RbSbSO$_4$F$_2$ in Pna2$_1$, orthorhombic
functional: r²SCAN
abs(C$_Q$) for Sb: 488 MHz
highest zero-field quadrupole resonance frequency of the Sb nuclei: 145 MHz
zz component of the S electric-field-gradient tensor in its principal axis system: -3.21 ×10²¹ V/m²
S quadrupolar asymmetry parameter η$_Q$: 0.63
abs(C$_Q$) for S: 5.38 MHz
highest zero-field quadrupole resonance frequency of the S nuclei: 2.86 MHz

InPdZrSc in P4mm, tetragonal
functional: r²SCAN
abs(C$_Q$) for Zr: 5.35 MHz
highest zero-field quadrupole resonance frequency of the Zr nuclei: 1.60 MHz
zz component of the Pd electric-field-gradient tensor in its principal axis system: 1.70 ×10²¹ V/m²
Pd quadrupolar asymmetry parameter η$_Q$: 0.00
abs(C$_Q$) for Pd: 27.1 MHz
highest zero-field quadrupole resonance frequency of the Pd nuclei: 8.14 MHz

Cr$_3$Ba$_2$As$_2$O$_2$ in I4/mmm, tetragonal
functional: r²SCAN
abs(C$_Q$) for As: 16.7 MHz
highest zero-field quadrupole resonance frequency of the As nuclei: 8.34 MHz
zz component of the O electric-field-gradient tensor in its principal axis system: 5.71 ×10²¹ V/m²
O quadrupolar asymmetry parameter η$_Q$: 0.76
abs(C$_Q$) for O: 3.53 MHz
highest zero-field quadrupole resonance frequency of the O nuclei: 0.972 MHz

BiZr$_2$Ca$_2$Sb in P4mm, tetragonal
functional: r2SCAN+rVV10
abs(C$_Q$) for Bi: 48.9 MHz
highest zero-field quadrupole resonance frequency of the Bi nuclei: 8.14 MHz
zz component of the Sb electric-field-gradient tensor in its principal axis system: 0.62 ×10²¹ V/m²
Sb quadrupolar asymmetry parameter η$_Q$: 0.00
abs(C$_Q$) for Sb: 8.11 MHz
highest zero-field quadrupole resonance frequency of the Sb nuclei: 2.43 MHz

potassium lithium sulphate in Pna2$_1$, orthorhombic
functional: r²SCAN
abs(C$_Q$) for Li: 0.060 MHz
highest zero-field quadrupole resonance frequency of the Li nuclei: 0.030 MHz
zz component of the S electric-field-gradient tensor in its principal axis system: 0.174 ×10²¹ V/m²
S quadrupolar asymmetry parameter η$_Q$: 0.66
abs(C$_Q$) for S: 0.292 MHz
highest zero-field quadrupole resonance frequency of the S nuclei: 0.156 MHz

CaSr$_2$Ba$_8$ in C2/m, monoclinic
functional: r²SCAN
abs(C$_Q$) for Ca: 0.297 MHz
highest zero-field quadrupole resonance frequency of the Ca nuclei: 0.061 MHz

Pu$_2$SrLiN$_4$ in Cmcm, orthorhombic
functional: r²SCAN
abs(C$_Q$) for Sr: 18.6 MHz
highest zero-field quadrupole resonance frequency of the Sr nuclei: 3.08 MHz

TbRu2Ge2 in I4/mmm
functional: r²SCAN
abs(C$_Q$) for Ge: 32.9 MHz
highest zero-field quadrupole resonance frequency of the Ge nuclei: 5.48 MHz

IrLi$_6$O$_6$ in R$\bar{3}$, rhombohedral
functional: r²SCAN
abs(C$_Q$) for O: 4.88 MHz
highest zero-field quadrupole resonance frequency of the O nuclei: 1.45 MHz

Ca2Cu4GeP3 in P-4m2
functional: r²SCAN
abs(C$_Q$) for Ge: 88.1 MHz
highest zero-field quadrupole resonance frequency of the Ge nuclei: 14.7 MHz

CuPd$_2$La$_3$ in P4/mmm, tetragonal
functional: r²SCAN
abs(C$_Q$) for Cu: 8.07 MHz
highest zero-field quadrupole resonance frequency of the Cu nuclei: 4.03 MHz

CuLiNa$_3$TeO$_6$ in C2, monoclinic
functional: r2SCAN+U
abs(C$_Q$) for Cu: 105 MHz
highest zero-field quadrupole resonance frequency of the Cu nuclei: 52.6 MHz
zz component of the Te electric-field-gradient tensor in its principal axis system: 4.16 ×10²¹ V/m²
Te quadrupolar asymmetry parameter η$_Q$: 0.01

V2Ru5GaB2 in P4/mbm
functional: r²SCAN
abs(C$_Q$) for Ga: 10.6 MHz
highest zero-field quadrupole resonance frequency of the Ga nuclei: 5.30 MHz
zz component of the B electric-field-gradient tensor in its principal axis system: 0.27 ×10²¹ V/m²
B quadrupolar asymmetry parameter η$_Q$: 0.30
abs(C$_Q$) for B: 0.267 MHz
highest zero-field quadrupole resonance frequency of the B nuclei: 0.135 MHz

HfZnSr$_2$Se$_5$ in Cmc2$_1$, orthorhombic
functional: r2SCAN+rVV10
abs(C$_Q$) for Hf: 1100 MHz
highest zero-field quadrupole resonance frequency of the Hf nuclei: 234 MHz

GaSc$_2$Ge$_2$ in P4/mbm, tetragonal
functional: r²SCAN
abs(C$_Q$) for Ga: 14.9 MHz
highest zero-field quadrupole resonance frequency of the Ga nuclei: 7.44 MHz
zz component of the Ge electric-field-gradient tensor in its principal axis system: -10.8 ×10²¹ V/m²
Ge quadrupolar asymmetry parameter η$_Q$: 0.08
abs(C$_Q$) for Ge: 51.3 MHz
highest zero-field quadrupole resonance frequency of the Ge nuclei: 8.54 MHz

CsBS$_3$O$_{11}$ in P2$_1$/c, monoclinic
functional: r²SCAN
abs(C$_Q$) for B: 0.532 MHz
highest zero-field quadrupole resonance frequency of the B nuclei: 0.285 MHz